r2SCAN predicts that tetragonal Co4PdPt5 [P4/mmm] has an interband imaginary permittivity ε″ at 3 eV of 13 and an interband imaginary permittivity ε″ at 5 eV of 5.8. r2SCAN+rVV10 predicts that monoclinic Nb2SiTe4 [P2/m] has an interband imaginary permittivity ε″ at 3 eV of 12 and an interband imaginary permittivity ε″ at 5 eV of 14.